First-principles data

Na$_6$VH$_8$ in Fm$\bar{3}$m, cubic; r²SCAN; distance to the next valence band of its spin 0.00 eV
carbon ditelluride in Pbcn, orthorhombic, -1.2% (001) biaxial strain; LDA; calculated smallest direct gap 1.005 eV
ScRu$_2$Sb in Fm$\bar{3}$m, cubic; r²SCAN; electrons per atom (filled shells, Sb 5p) 3.2; band centre from the Fermi level (filled shells, Sb 5p) -5.52 eV
Ag$_2$CdSiSSe$_3$ in Cm, monoclinic; r2SCAN+rVV10 (remark: doubtful: it includes the strain energy of another functional's geometry); formation energy -0.45 eV per atom
Ni$_6$ZnCdO$_{14}$ in R3, rhombohedral; r²SCAN; volume 10.7 Å³ per atom
Mg$_2$ZnN$_2$ in C2/m, monoclinic, p-type carriers; HSE06 with spin–orbit coupling; Seebeck coefficient at 300 K (doping 1e+18 per cm³) 750 μV/K; Seebeck coefficient at 300 K (doping 1e+19 per cm³) 551 μV/K; Seebeck coefficient at 300 K (doping 1e+20 per cm³) 354 μV/K; Seebeck coefficient at 300 K (doping 1e+21 per cm³) 168 μV/K
K8H3Cl4F in R-3m; r2SCAN+rVV10; electron mass (in the ab plane) 0.65 m_e; electron mass (along c) 0.60 m_e
ScTiIr$_2$ in P4/mmm, tetragonal; r²SCAN; mean Bader basin volume (Sc) 9.1 Å³; mean Bader basin volume (Ti) 9.3 Å³; mean Bader basin volume (Ir) 22.3 Å³
CrGeSbO6 in P42nm; r2SCAN+U; shear modulus 128 GPa; Young's modulus 324 GPa; Poisson ratio 0.27; density 6.15 g/cm³; hydrostatic bulk modulus 229 GPa; universal anisotropy index 1.3
IrIn$_2$ in C2/m, monoclinic, +4.5% (001) biaxial strain; r2SCAN+SOC; density of states within about 0.2 eV of the Fermi level 0.471 states/eV per atom
La$_2$MgO$_4$ in I4/mmm, tetragonal; r²SCAN; electron mass (in the ab plane) 0.52 m_e; electron mass (along c) 0.77 m_e
K$_2$Ti$_2$S$_5$ in C2/c, monoclinic; r2SCAN shifted to the HSE06 gap; refractive index at long wavelengths 2.49; electronic permittivity 6.18; refractive index at 589 nm 2.89; birefringence at long wavelengths 0.166; birefringence at 589 nm 0.349; onset of direct absorption at 1 per μm 2.42 eV